[rev-vdW-DF2] antiperovskite Sc3AlC (Pm-3m) (remark: doubtful): near-Fermi-level density of states (DOS, window half-width ≈ 0.2 eV) = 0.203 states/eV per atom
[LDA] SnSi3CGe3 (P1), neutral C_{Si} (site 1 of 3), 32-atom cell: theoretical energy separation between the highest filled and lowest empty states = 0.000 eV
[r2SCAN+rVV10] KLi3Se2 (C2/m): D_calc = 2.76 g/cm3, decomposition energy (negative if stable) = 65 meV atom⁻¹, atomization energy per atom = 3.22 eV per atom
[PBEsol+D3] BiSbSeTe2 (Pm) (remark: doubtful: it includes the strain energy of another functional's geometry): heat of formation = -0.2 eV per atom
[r2SCAN] LiMgPdAl (F-43m): minimum over directions of the r2SCAN phonon-limited resistivity ρ at 300 K = 5.53 micro-ohm cm, ratio of the largest to the smallest principal resistivity calculated with r2SCAN = 1, phonon-limited resistivity at 77 K from the Ziman formula (r2SCAN) = 0.73 micro-ohm cm, temperature coefficient of resistivity (TCR) due to electron-phonon scattering at 300 K, calculated with r2SCAN = 0.39 % per K, electron transport lifetime τtr at 300 K (Drude model, r2SCAN) = 14.8 fs, Drude plasma frequency calculated with r2SCAN = 7.72 eV
[HSE06] VO (vanadium monoxide) (Pmmn): theoretical bandgap energy = 3.3 eV
[r2SCAN] Ti2Ag2In (I4/mmm): total solar absorptance of a smooth, flat surface = 43 %, localised surface plasmon Q factor (−ε1/ε2) for 300 nm light = 0.00, optical reflectivity at a wavelength of 300 nm = 38 %, visible light transmission (VLT) at 10 nm film thickness = 27 %, reflectance contrast between polarisations at 300 nm = 4 points, second-highest principal plasma energy divided by the highest = 1
[HSE06] BiPSe2S2 (P-1): theoretical Eg (direct) = 2.29 eV